When MgZrAuZn (space group F-43m) is calculated with DFT-r2SCAN, the unit cell volume (Z = 4) is 289.6 Å³.
When Ti7RuAl24 (space group P4/mmm) is calculated with DFT-r2SCAN, the unit cell volume is 493.8 Å³ and the number of formula units Z is 1.
We ran HSE06+D3 on BiSb2S5 (space group C2/m) and found that its unit-cell volume is 744.6 Å³, its number of formula units Z is 4 and its volume per atom is 23.27 Å³.
We ran DFT-r2SCAN on La4MgBi2 (space group I-42d) and found that its unit-cell volume is 976.4 Å³ and its number of formula units Z is 4.